Q: What does DFT-r2SCAN give for GaMoSbO6 (P42nm, #102)?
A: The ΔE_hull is 60 meV per atom, the crystal binding energy relative to isolated atoms is 4.97 eV/atom, the calculated density is 6.42 g/cm³ and the formation energy with SOC is -1.847 eV/atom.

Q: What does DFT-r2SCAN give for MgZnSnO4 (Imma, #74)?
A: The ΔE_hull is 0.0 meV per atom, the crystal binding energy relative to isolated atoms is 4.68 eV/atom, the calculated density is 5.64 g/cm³ and the formation energy with SOC is -2.128 eV/atom.

Task: estimate the r2SCAN+U result for CsZnMoF6 (Imma, #74).
Answer: ΔE_hull 0.0 meV per atom and calculated density 4.46 g/cm³

Q: What does r2SCAN+U give for Ba3Fe3NbSi2O14 (P321, #150)?
A: The ΔE_hull is 3 meV per atom and the calculated density is 4.73 g/cm³.

Q: What does r2SCAN+U give for Sr2FeTiO6 (P4/mmm)?
A: The ΔE_hull is 10 meV per atom and the calculated density is 5.32 g/cm³.

Task: estimate the DFT-r2SCAN result for LaBO3 (Cmcm, #63).
Answer: ΔE_hull 27 meV per atom, crystal binding energy relative to isolated atoms 7.04 eV/atom and calculated density 5.20 g/cm³
Measurements on LaBO3 (high-temperature monoclinic, P21/m) find a density of 5.12 g/cm³ (X-ray density).

Q: What does r2SCAN+rVV10 give for UO(P2O7) (C2/m, #12)?
A: The ΔE_hull is 9 meV per atom, the crystal binding energy relative to isolated atoms is 5.88 eV/atom, the calculated density is 4.72 g/cm³ and the formation energy with SOC is -2.638 eV/atom.

Q: What does DFT-r2SCAN give for Sr2Cu2TeSeF2 (P4mm, #99)?
A: The ΔE_hull is 31 meV per atom, the crystal binding energy relative to isolated atoms is 4.42 eV/atom, the calculated density is 5.85 g/cm³ and the formation energy with SOC is -2.177 eV/atom.